Computed values

PBE+D3(BJ) predicts that TiMoS4 (P-6m2) has a unit cell volume (6 atoms) of 106.4 Å³.
r²SCAN+rVV10+SOC gives Pb3Zn2Se5 (R3m) a unit cell volume (hexagonal axes) of 812.6 Å³ and a number of formula units Z of 3.
LDA predicts that In5P2As2Sb (R3m) has a unit cell volume (hexagonal axes) of 830.5 Å³, a number of formula units Z of 3 and a volume per atom of 27.68 Å³.
r²SCAN gives Ir2P3N (P2_1) a unit cell volume of 167.0 Å³ and a number of formula units Z of 2.
PBEsol predicts that Au2Al2Se3Te (C2) has a unit cell volume of 396.9 Å³ and a number of atoms in the cell of 16.
PET-OMAD-S (machine-learned potential) predicts that In5Sn (Cmmm) has a unit cell volume (Z = 2) of 309.7 Å³ and a volume per atom of 25.80 Å³.
revPBE+D3 gives BGO (BGO) a unit cell volume of 1173 Å³, a number of formula units Z of 4 and a volume per atom of 15.43 Å³.
r²SCAN gives Cd2SSe (P4/mmm) a unit cell volume of 86.60 Å³ and a number of atoms in the cell of 4.
r²SCAN gives Cu6Au3Be2Zn4 (Immm) a unit cell volume of 383.7 Å³ and a number of formula units Z of 2.
GFN1-xTB (tight binding) predicts that Ga3Al2P5 (Imm2) has a unit cell volume of 440.5 Å³, a number of formula units Z of 2 and a volume per atom of 22.03 Å³.
PET-OMat-S (machine-learned potential) predicts that IrNiSi (F-43m) has a unit cell volume of 165.3 Å³ and a number of atoms in the cell of 12.
SOGGA predicts that CaCuAuSiSe4 (C2) has a unit cell volume (16 atoms) of 352.2 Å³.
LDA gives calcium nitride bromide (R-3m) a unit cell volume (hexagonal axes, 12 atoms) of 231.5 Å³.
PBE predicts that BaIn4Ga3 (P4/mmm) has a unit cell volume (Z = 1) of 214.9 Å³ and a volume per atom of 26.86 Å³.
LDA gives Heusler FeCo2Sn a unit cell volume of 197.6 Å³ and a number of formula units Z of 4.
r²SCAN predicts that Sc3Hf6Co8 (I4/mmm) has a unit cell volume (Z = 2) of 559.3 Å³.